Computed values

La2ScAl (P21/m) by r2SCAN (remark: metallic, and in good metals electrons carry most of the heat) -> bulk over shear modulus 1.83, longitudinal sound speed 3.76 km/s, transverse sound speed 2.11 km/s, mean sound speed 2.35 km/s, Debye temperature 229 K, minimum lattice thermal conductivity 0.48 W/(m K)
CsTi2Cl7 (P2/c) by r2SCAN+U+rVV10 -> bulk over shear modulus 1.59, longitudinal sound speed 3.58 km/s, transverse sound speed 2.09 km/s, mean sound speed 2.32 km/s, Debye temperature 233 K, minimum lattice thermal conductivity 0.49 W/(m K)
Ba5Ga4Te4S7 (Imm2) by r2SCAN+rVV10 -> bulk over shear modulus 2.12, longitudinal sound speed 3.65 km/s, transverse sound speed 1.97 km/s, mean sound speed 2.19 km/s, Debye temperature 212 K, minimum lattice thermal conductivity 0.44 W/(m K)
Pd4CuAl (C2/m) by r2SCAN (remark: metallic, and in good metals electrons carry most of the heat) -> bulk over shear modulus 2.90, longitudinal sound speed 4.99 km/s, transverse sound speed 2.42 km/s, mean sound speed 2.72 km/s, Debye temperature 336 K, minimum lattice thermal conductivity 0.94 W/(m K)
MnPd6Y (No. 123) by r2SCAN (remark: metallic, and in good metals electrons carry most of the heat) -> bulk over shear modulus 3.00, longitudinal sound speed 4.57 km/s, transverse sound speed 2.20 km/s, mean sound speed 2.47 km/s, Debye temperature 292 K, minimum lattice thermal conductivity 0.78 W/(m K)
C2Ga2Ta3Ti (No. 156) by r2SCAN (remark: metallic, and in good metals electrons carry most of the heat) -> bulk over shear modulus 1.62, longitudinal sound speed 5.66 km/s, transverse sound speed 3.30 km/s, mean sound speed 3.66 km/s, Debye temperature 452 K, minimum lattice thermal conductivity 1.2 W/(m K)
Mo2Pt9Zn (P4/mmm) by r2SCAN (remark: metallic, and in good metals electrons carry most of the heat) -> bulk over shear modulus 2.63, longitudinal sound speed 4.60 km/s, transverse sound speed 2.31 km/s, mean sound speed 2.59 km/s, Debye temperature 312 K, minimum lattice thermal conductivity 0.84 W/(m K)
Ba2SSi (No. 63) by r2SCAN+rVV10 (remark: metallic, and in good metals electrons carry most of the heat) -> bulk over shear modulus 1.82, longitudinal sound speed 3.96 km/s, transverse sound speed 2.23 km/s, mean sound speed 2.48 km/s, Debye temperature 232 K, minimum lattice thermal conductivity 0.46 W/(m K)
K2S4SrTh (No. 10) by r2SCAN+rVV10 -> bulk over shear modulus 1.62, longitudinal sound speed 4.39 km/s, transverse sound speed 2.56 km/s, mean sound speed 2.84 km/s, Debye temperature 277 K, minimum lattice thermal conductivity 0.57 W/(m K)
SeSn5Te4 (No. 139) by r2SCAN+rVV10 (remark: metallic, and in good metals electrons carry most of the heat) -> bulk over shear modulus 1.53, longitudinal sound speed 3.73 km/s, transverse sound speed 2.20 km/s, mean sound speed 2.44 km/s, Debye temperature 232 K, minimum lattice thermal conductivity 0.46 W/(m K)
Sr2YAsO6 (Fm-3m) by r2SCAN -> bulk over shear modulus 1.88, longitudinal sound speed 6.99 km/s, transverse sound speed 3.90 km/s, mean sound speed 4.34 km/s, Debye temperature 550 K, minimum lattice thermal conductivity 1.5 W/(m K)
CaRh6Sn6 (No. 71) by r2SCAN (remark: metallic, and in good metals electrons carry most of the heat) -> bulk over shear modulus 1.83, longitudinal sound speed 5.15 km/s, transverse sound speed 2.90 km/s, mean sound speed 3.22 km/s, Debye temperature 364 K, minimum lattice thermal conductivity 0.87 W/(m K)
K2B4O5(OH)4·H2O (No. 2) by r2SCAN -> bulk over shear modulus 2.36, longitudinal sound speed 4.96 km/s, transverse sound speed 2.58 km/s, mean sound speed 2.89 km/s, Debye temperature 397 K, minimum lattice thermal conductivity 1.2 W/(m K)
O8Pa2Te (No. 12) by r2SCAN -> bulk over shear modulus 2.17, longitudinal sound speed 5.57 km/s, transverse sound speed 2.98 km/s, mean sound speed 3.33 km/s, Debye temperature 422 K, minimum lattice thermal conductivity 1.2 W/(m K)
CuFe2Pd6 (No. 69) by r2SCAN (remark: metallic, and in good metals electrons carry most of the heat) -> bulk over shear modulus 3.15, longitudinal sound speed 4.86 km/s, transverse sound speed 2.29 km/s, mean sound speed 2.58 km/s, Debye temperature 318 K, minimum lattice thermal conductivity 0.90 W/(m K)
Ag3F7Si (No. 8) by r2SCAN -> bulk over shear modulus 4.09, longitudinal sound speed 3.12 km/s, transverse sound speed 1.34 km/s, mean sound speed 1.51 km/s, Debye temperature 192 K, minimum lattice thermal conductivity 0.59 W/(m K)
C22H32N2NiO10 (No. 1) by r2SCAN+rVV10 -> bulk over shear modulus 2.60, longitudinal sound speed 4.24 km/s, transverse sound speed 2.14 km/s, mean sound speed 2.40 km/s, Debye temperature 353 K, minimum lattice thermal conductivity 1.2 W/(m K)
MnMoV6 (No. 123) by r2SCAN (remark: metallic, and in good metals electrons carry most of the heat) -> bulk over shear modulus 4.13, longitudinal sound speed 5.22 km/s, transverse sound speed 2.23 km/s, mean sound speed 2.53 km/s, Debye temperature 317 K, minimum lattice thermal conductivity 0.96 W/(m K)
CaCuGe3Sr (No. 69) by r2SCAN (remark: metallic, and in good metals electrons carry most of the heat) -> bulk over shear modulus 1.34, longitudinal sound speed 4.94 km/s, transverse sound speed 3.02 km/s, mean sound speed 3.34 km/s, Debye temperature 351 K, minimum lattice thermal conductivity 0.76 W/(m K)
Au6Cu2Sn (No. 12) by r2SCAN (remark: metallic, and in good metals electrons carry most of the heat) -> bulk over shear modulus 6.89, longitudinal sound speed 2.89 km/s, transverse sound speed 1.01 km/s, mean sound speed 1.15 km/s, Debye temperature 133 K, minimum lattice thermal conductivity 0.41 W/(m K)
Au3Ga2Pd2 (No. 12) by r2SCAN (remark: metallic, and in good metals electrons carry most of the heat) -> bulk over shear modulus 6.94, longitudinal sound speed 3.31 km/s, transverse sound speed 1.15 km/s, mean sound speed 1.31 km/s, Debye temperature 154 K, minimum lattice thermal conductivity 0.49 W/(m K)
CaF6Zn2 (No. 162) by r2SCAN -> bulk over shear modulus 2.66, longitudinal sound speed 5.58 km/s, transverse sound speed 2.79 km/s, mean sound speed 3.13 km/s, Debye temperature 397 K, minimum lattice thermal conductivity 1.1 W/(m K)
Nd4O4Se3 (No. 38) by r2SCAN -> bulk over shear modulus 2.54, longitudinal sound speed 4.51 km/s, transverse sound speed 2.29 km/s, mean sound speed 2.57 km/s, Debye temperature 281 K, minimum lattice thermal conductivity 0.68 W/(m K)
Ca2MgNi3Ge4 (P-4m2) by r2SCAN (remark: metallic, and in good metals electrons carry most of the heat) -> bulk over shear modulus 2.16, longitudinal sound speed 5.17 km/s, transverse sound speed 2.77 km/s, mean sound speed 3.09 km/s, Debye temperature 356 K, minimum lattice thermal conductivity 0.89 W/(m K)